Simulation summary

Compound & Space group & Case & Functional & Harmonic heat capacity at 298 K by r2SCAN [J/(mol K)] \\
\hline
CuNb3O8 & P-1 & - & r²SCAN, harmonic, at constant volume & 227 \\
LiNi₄Zn₈ & I4/mmm & - & r²SCAN, harmonic, at constant volume & 304 \\
YGa₂ & P6/mmm & - & r²SCAN, harmonic, at constant volume & 71.1 \\
Ga₄As₃P & P4̄3m & - & r²SCAN+rVV10, harmonic, at constant volume & 182.4 \\
Mn₃Co₃Ga₂ & R3m & - & r²SCAN, harmonic, at constant volume & 182.4 \\
Ag₃VS₄ & I4̄2m & - & r²SCAN+rVV10, harmonic, at constant volume & 181.6 \\
Ni₆GeSi & Fm3̄m & - & r²SCAN, harmonic, at constant volume & 181.6 \\
SnAs₂O₇ & C2 & - & r²SCAN, harmonic, at constant volume & 177 \\
K₃Fe₂Co₁₀As₃₆ & P3̄ & - & r²SCAN, harmonic, at constant volume & 1163 \\
KTiON & Pca21 & - & r²SCAN, harmonic, at constant volume & 78.0 \\
CdInAsS & R3m & - & r²SCAN+rVV10, harmonic, at constant volume & 94.0 \\
Ag₂HgGeTe₂Se₂ & C2 & - & r²SCAN+rVV10, harmonic, at constant volume & 192.8 \\
Ba₃Sr₃Au₄Al₄O₁₀ & R3 & element: Au & r²SCAN, harmonic, at constant volume & 487 \\
ZnBeO₂ & I4̄2d & - & r²SCAN, harmonic, at constant volume & 65.6 \\
MgBe₂Te₂Se & P3m1 & - & r²SCAN+rVV10, harmonic, at constant volume & 128.4 \\
Ag3SbO4 & P41 & element: Ag & r²SCAN, harmonic, at constant volume & 166.4 \\